Within r²SCAN, A15 Ta3Sn (at 300 K) (remark: metallic, and in good metals electrons carry most of the heat; the lattice part leaves out scattering by electrons, so may be too high) is found to have an electronic contribution to the thermal conductivity at 300 K (Wiedemann–Franz law) of 4.9 W/m·K, a κph of 7.0 W/m·K, a lattice thermal conductivity κ_pure of isotopically pure material of 7.1 W/m·K, a lattice thermal conductivity at a grain size of 100 nm of 5.5 W/m·K, a thermal diffusivity α (lattice only) of 3.3 mm²/s, a volumetric specific heat at constant volume of 2.16 MJ/(m³ K) and an anharmonic phonon linewidth as a percentage of phonon frequency (weighted by heat capacity) of 1.1.
LaTiPt2Al in I-4m2 was studied in r²SCAN (remark: metallic, and in good metals electrons carry most of the heat), where its electronic contribution to the thermal conductivity at 300 K (Wiedemann–Franz law) equals 9.4 W/m·K, its bulk modulus divided by modulus of rigidity equals 4.56, its P-wave velocity VP equals 4.08 km s⁻¹, its S-wave velocity VS equals 1.68 km s⁻¹, its average sound speed v_avg equals 1.90 km s⁻¹, its characteristic Debye temperature Θ equals 208 K and its κL,min equals 0.56 W/m·K.
V2Pd in P4/nmm was studied in r²SCAN (remark: metallic, and in good metals electrons carry most of the heat), where its electronic contribution to the thermal conductivity at 300 K (Wiedemann–Franz law) equals 29 W/m·K, its bulk modulus divided by modulus of rigidity equals 3.09, its P-wave velocity VP equals 5.37 km s⁻¹, its S-wave velocity VS equals 2.55 km s⁻¹, its average sound speed v_avg equals 2.87 km s⁻¹, its characteristic Debye temperature Θ equals 356 K and its κL,min equals 1.0 W/m·K.
Within r²SCAN, Hf4ZnN2 in Cmcm (remark: metallic, and in good metals electrons carry most of the heat) is found to have an electronic contribution to the thermal conductivity at 300 K (Wiedemann–Franz law) of 27 W/m·K, a bulk modulus divided by modulus of rigidity of 1.60, a P-wave velocity VP of 5.23 km s⁻¹, a S-wave velocity VS of 3.06 km s⁻¹, an average sound speed v_avg of 3.39 km s⁻¹, a characteristic Debye temperature Θ of 410 K and a κL,min of 1.0 W/m·K.
Within r²SCAN, Sc3IrAl3Ge2 in P-62m (remark: metallic, and in good metals electrons carry most of the heat) is found to have an electronic contribution to the thermal conductivity at 300 K (Wiedemann–Franz law) of 17 W/m·K, a bulk modulus divided by modulus of rigidity of 1.36, a P-wave velocity VP of 6.24 km s⁻¹, a S-wave velocity VS of 3.80 km s⁻¹, an average sound speed v_avg of 4.20 km s⁻¹, a characteristic Debye temperature Θ of 482 K and a κL,min of 1.1 W/m·K.
Within r²SCAN, Sc2NiRu in P4/mmm (remark: metallic, and in good metals electrons carry most of the heat) is found to have an electronic contribution to the thermal conductivity at 300 K (Wiedemann–Franz law) of 110 W/m·K, a bulk modulus divided by modulus of rigidity of 2.05, a P-wave velocity VP of 5.80 km s⁻¹, a S-wave velocity VS of 3.15 km s⁻¹, an average sound speed v_avg of 3.52 km s⁻¹, a characteristic Debye temperature Θ of 416 K and a κL,min of 1.1 W/m·K.
Zr2MoAu in P4/mmm was studied in r²SCAN (remark: metallic, and in good metals electrons carry most of the heat), where its electronic contribution to the thermal conductivity at 300 K (Wiedemann–Franz law) equals 26 W/m·K, its bulk modulus divided by modulus of rigidity equals 3.63, its P-wave velocity VP equals 4.44 km s⁻¹, its S-wave velocity VS equals 1.99 km s⁻¹, its average sound speed v_avg equals 2.25 km s⁻¹, its characteristic Debye temperature Θ equals 250 K and its κL,min equals 0.65 W/m·K.
CoSbTe in Pmn2_1 was studied in r²SCAN (remark: metallic, and in good metals electrons carry most of the heat), where its electronic contribution to the thermal conductivity at 300 K (Wiedemann–Franz law) equals 27 W/m·K, its bulk modulus divided by modulus of rigidity equals 1.39, its P-wave velocity VP equals 4.90 km s⁻¹, its S-wave velocity VS equals 2.97 km s⁻¹, its average sound speed v_avg equals 3.28 km s⁻¹, its characteristic Debye temperature Θ equals 355 K and its κL,min equals 0.79 W/m·K.
Within r²SCAN, BaSn3 in P6_3/mmc (remark: metallic, and in good metals electrons carry most of the heat) is found to have an electronic contribution to the thermal conductivity at 300 K (Wiedemann–Franz law) of 17 W/m·K, a bulk modulus divided by modulus of rigidity of 2.11, a P-wave velocity VP of 2.91 km s⁻¹, a S-wave velocity VS of 1.57 km s⁻¹, an average sound speed v_avg of 1.75 km s⁻¹, a characteristic Debye temperature Θ of 164 K and a κL,min of 0.33 W/m·K.
Within r²SCAN, ThSi2-type BaGe2 in I41/amd (remark: metallic, and in good metals electrons carry most of the heat) is found to have an electronic contribution to the thermal conductivity at 300 K (Wiedemann–Franz law) of 6.6 W/m·K, a bulk modulus divided by modulus of rigidity of 1.96, a P-wave velocity VP of 3.63 km s⁻¹, a S-wave velocity VS of 2.00 km s⁻¹, an average sound speed v_avg of 2.23 km s⁻¹, a characteristic Debye temperature Θ of 218 K and a κL,min of 0.46 W/m·K.
Within r²SCAN, TiMoN2 in Pmmn (remark: metallic, and in good metals electrons carry most of the heat) is found to have an electronic contribution to the thermal conductivity at 300 K (Wiedemann–Franz law) of 28 W/m·K, a bulk modulus divided by modulus of rigidity of 1.53, a P-wave velocity VP of 9.15 km s⁻¹, a S-wave velocity VS of 5.41 km s⁻¹, an average sound speed v_avg of 5.99 km s⁻¹, a characteristic Debye temperature Θ of 838 K and a κL,min of 2.4 W/m·K.
CuInSn in F-43m was studied in r²SCAN (remark: metallic, and in good metals electrons carry most of the heat), where its electronic contribution to the thermal conductivity at 300 K (Wiedemann–Franz law) equals 92 W/m·K, its bulk modulus divided by modulus of rigidity equals 2.69, its P-wave velocity VP equals 3.75 km s⁻¹, its S-wave velocity VS equals 1.87 km s⁻¹, its average sound speed v_avg equals 2.10 km s⁻¹, its characteristic Debye temperature Θ equals 226 K and its κL,min equals 0.54 W/m·K.
Within r²SCAN, nickel (Ni) (at 300 K) (remark: metallic, and in good metals electrons carry most of the heat; the lattice part leaves out scattering by electrons, so may be too high) is found to have a κe at 300 K (Wiedemann–Franz, PBEsol) of 430 W/m·K, a κph of 41 W/m·K, a lattice thermal conductivity κ_pure of isotopically pure material of 52 W/m·K, a lattice thermal conductivity at a grain size of 100 nm of 32 W/m·K, a thermal diffusivity α (lattice only) of 11 mm²/s, a volumetric specific heat at constant volume of 3.60 MJ/(m³ K) and an anharmonic phonon linewidth as a percentage of phonon frequency (weighted by heat capacity) of 0.57. Experiment gives it a thermal conductivity of 90 W/(m K) (293 K).
Within r2SCAN+rVV10, La2PSe in R-3m (remark: metallic, and in good metals electrons carry most of the heat) is found to have a κe at 300 K (Wiedemann–Franz, r2SCAN) of 35 W/m·K, a bulk modulus divided by modulus of rigidity of 1.77, a P-wave velocity VP of 4.83 km s⁻¹, a S-wave velocity VS of 2.74 km s⁻¹, an average sound speed v_avg of 3.05 km s⁻¹, a characteristic Debye temperature Θ of 299 K and a κL,min of 0.62 W/m·K.
Within r²SCAN, zirconium diarsenide (ZrAs2) in Pnma (remark: metallic, and in good metals electrons carry most of the heat) is found to have an electronic contribution to the thermal conductivity at 300 K (Wiedemann–Franz law) of 14 W/m·K, a bulk modulus divided by modulus of rigidity of 1.54, a P-wave velocity VP of 5.61 km s⁻¹, a S-wave velocity VS of 3.31 km s⁻¹, an average sound speed v_avg of 3.67 km s⁻¹, a characteristic Debye temperature Θ of 408 K and a κL,min of 0.95 W/m·K.
Within r²SCAN, Ti2AlN in P63/mmc (at 300 K) (remark: metallic, and in good metals electrons carry most of the heat; the lattice part leaves out scattering by electrons, so may be too high) is found to have an electronic contribution to the thermal conductivity at 300 K (Wiedemann–Franz law) of 41 W/m·K, a κph of 39 W/m·K, a lattice thermal conductivity κ_pure of isotopically pure material of 42 W/m·K, a lattice thermal conductivity at a grain size of 100 nm of 24 W/m·K, a thermal diffusivity α (lattice only) of 16 mm²/s, a volumetric specific heat at constant volume of 2.50 MJ/(m³ K) and an anharmonic phonon linewidth as a percentage of phonon frequency (weighted by heat capacity) of 0.37. When it is measured, the thermal conductivity is 60 W/(m K) (211 MAX phase, 298 K).